- amorphous Si–H (76 at.% Si and 24 at.% H, density 2.329 g/cm³): r2SCAN+rVV10 (remark: a learned potential made the glass; this method failed its lab check; its conductivities tend to be low) Allen-Feldman thermal conductivity (600 K) 0.681 W/(m K)
- amorphous Ge23Te77: r2SCAN+rVV10 (remark: a learned potential made the glass; this method failed its lab check; its conductivities tend to be low) Allen-Feldman thermal conductivity (100 K) 0.118 W/(m K), Allen-Feldman thermal conductivity (150 K) 0.122 W/(m K), Allen-Feldman thermal conductivity (200 K) 0.123 W/(m K), Allen-Feldman thermal conductivity (250 K) 0.124 W/(m K), Allen-Feldman thermal conductivity (400 K) 0.125 W/(m K), Allen-Feldman thermal conductivity (500 K) 0.125 W/(m K)